With r²SCAN, we obtain for TiTaZn$_{4}$ in F$\bar{4}$3m, no. 216 a mean Bader effective charge Q$_{B}$ of Ti of 1.20 e, a mean Bader effective charge Q$_{B}$ of Ta of 0.47 e and a mean Bader effective charge Q$_{B}$ of Zn of -0.42 e.
With r²SCAN, we obtain for the (111) MoN surface in Pm$\bar{3}$m, no. 221 a γ$_{surf}$ of 2.19 J m-2.
Calculations on VMnSi$_{4}$ in C2/m, no. 12 with r²SCAN yield a 3d-projected local density of states at the Fermi level per eV per vanadium atom of 0.78, a 3d-projected local density of states at the Fermi level per eV per manganese atom of 0.72 and a 3p-projected local density of states at the Fermi level per eV per silicon atom of 0.068.
With GGA-PBEsol, we obtain for Mn$_{3}$TeO$_{6}$ in R$\bar{3}$, no. 148 a maximum site-projected spin moment of 4.337 Bohr magnetons.
Calculations on a film of tetragonal Zn$_{3}$P$_{2}$(100) on tetragonal ZnSnP$_{2}$(110) with r2SCAN+rVV10 with HSE06 band edges yield a VBM of Zn$_{3}$P$_{2}$ relative to ZnSnP$_{2}$ of 0.466 eV and a CBM of Zn$_{3}$P$_{2}$ relative to ZnSnP$_{2}$ of -0.0798 eV.
Calculations on AgMgGaSe$_{3}$ in Cm, no. 8 with r2SCAN+rVV10 shifted to the HSE06 gap yield a n$_{∞}$ of 2.47, an ion-clamped dielectric constant of 6.08, an index of refraction n for 589 nm light of 2.64, a birefringence in the long-wavelength limit of 0.032, a birefringence (λ = 589 nm) of 0.445 and a photon energy hν at the 1 per micron onset of direct absorption of 1.49 eV.
Calculations on the random-alloy phase of Sr$_{0.375}$Ca$_{0.625}$SnO$_{3}$ in Pnma, no. 62 with r²SCAN yield a formation energy from the elements of -2.48 eV atom⁻¹.
Calculations on MnAuSi$_{2}$ in Pmm2, no. 25 with r²SCAN yield an atomic volume of 15.8 Å³/atom.
With r2SCAN+U, we obtain for PbCo$_{2}$V$_{2}$O$_{8}$ in I4$_{1}$cd, no. 110 an E_above_hull of 0.0 meV per atom, a mass density of 5.68 g/cm3 and a formation energy per atom including spin-orbit coupling of -1.935 eV atom⁻¹.
Calculations on La$_{2}$Pd$_{3}$Zn$_{4}$In in P$\bar{4}$m2, no. 115 with r²SCAN yield an abs(C$_{Q}$) for In of 144 MHz and a highest zero-field quadrupole resonance frequency of the In nuclei of 24.0 MHz.
With r2SCAN+rVV10, we obtain for Pnma NiSi(001) on P42/mnm MgF2(100) (remark: this method failed a lab check: work of separation) an ideal work of separation of 0.54 J m-2.
With r²SCAN, we obtain for Cm(IO$_{3}$)$_{3}$ in P2$_{1}$/c, no. 14 a maximum integrated spin magnetization within an atomic sphere of 6.41 Bohr magnetons and a stabilization energy of the best altermagnetic state over the best competing magnetic state of -0.1 meV per magnetic atom.
With r2SCAN+rVV10, we obtain for β-SiBr$_{4}$ a modulus of rigidity (G) of 5.2 GPa, a modulus of elasticity of 12.9 GPa, a Poisson's ratio σ of 0.23, a mass density of 3.52 g/cm3, a bulk modulus B of 8.0 GPa and a Ranganathan–Ostoja-Starzewski anisotropy index of 0.18. As measured, SiBr4 (phase not stated) has a density of 3.292 g/cm³ (202 K).
Calculations on a neutral aluminum antisite on the gallium site (Al$_{Ga}$) (site 1 of 2) in ordered In$_{0.25}$Ga$_{0.25}$Al$_{0.5}$N in P3m1, no. 156 (48-atom cell, from the pure elements) with GGA-PBEsol yield an E$_{f}$ of -1.71 eV.
With r²SCAN, we obtain for Ag$_{7}$Ga$_{2}$ in P$\bar{3}$1m, no. 162 a plasma frequency of 7.26 eV, an rms band velocity at the Fermi level of 11.2 ×10⁵ m/s, a product of electrical resistivity ρ and carrier mean free path λ of 11.0 ×10⁻¹⁶ Ω m², a smallest principal plasma frequency of 7.04 eV, a Drude plasma energy (maximum over directions) of 7.66 eV and a product of resistivity and electron mean free path along the most favourable axis of 11.0 ×10⁻¹⁶ Ω m².
With PET-OMAD-S (machine-learned potential), we obtain for BaSrCuP2 in Cmc21 (+2% biaxial strain in the (001) plane) a ΔE vs. the undeformed cell of 4.704 meV per atom and a mean in-plane stress σ$_{∥}$ (positive = tensile) of 1.197 GPa.
Calculations on holes in La2MgZnS5 in Cmc21 with HSE06 + SOC yield a Seebeck coefficient at room temperature and a carrier concentration of 1e+18 cm⁻³ of 477 μV/K, a Seebeck coefficient at room temperature and a carrier concentration of 1e+19 cm⁻³ of 285 μV/K, a Seebeck coefficient at room temperature and a carrier concentration of 1e+20 cm⁻³ of 140 μV/K and a Seebeck coefficient at room temperature and a carrier concentration of 1e+21 cm⁻³ of 49 μV/K.
With r2SCAN+rVV10 and r2SCAN, we obtain for ordered MoTe$_{1.5}$Se$_{0.5}$ in P3m1, no. 156 a maximum longitudinal piezoelectric modulus e of 0.19 C m⁻², a maximum d$_{33}$ over all directions of 4.2 pC/N, a largest shear component of the piezoelectric strain tensor of 3.3 pC/N, an absolute value of the hydrostatic piezoelectric modulus d$_{h}$ of 4.0 pC/N, a highest longitudinal piezoelectric coefficient g of 55.5 mV m/N and a max. thickness-mode k² of 1.0 %.
With r²SCAN, we obtain for ordered Sn$_{0.875}$Ge$_{0.125}$O$_{2}$ in Immm, no. 71 a single-crystal elastic constant C11 of 424 GPa, a single-crystal elastic constant C12 of 8.7 GPa, a single-crystal elastic constant C13 of 164 GPa, a single-crystal elastic constant C22 of 425 GPa, a single-crystal elastic constant C23 of 142 GPa and a single-crystal elastic constant C33 of 452 GPa.
Calculations on NaMnVCl6 in P-31c with r2SCAN + SOC yield a spin magnetisation of 0.38 T.
With r²SCAN, we obtain for Na2S2O6·2H2O in Pnma a single-crystal elastic constant C44 of 22.6 GPa, a single-crystal elastic constant C55 of 16.9 GPa and a single-crystal elastic constant C66 of 16.0 GPa.
Calculations on FrAmS2 in R-3m with HSE yield a theoretical E$_{g}$ (direct) of 1.95 eV.
With HSE, we obtain for zircon-type USiO$_{4}$ a largest magnitude of the magnetisation integrated over one U-centred atomic sphere of 1.70 Bohr magnetons.
With r²SCAN, we obtain for HoCuAsO in P4/nmm, no. 129 a minimum plasma energy over polarizations of 1.88 eV, a plasma frequency anisotropy ω$_{p}$,mid/ω$_{p}$,max along the principal axes of 1, a solar absorptance of a flat surface of 57 %, a −Re(ε)/Im(ε) at a wavelength of 555 nm of 0.00 and a reflectivity at 555 nm of 19 %.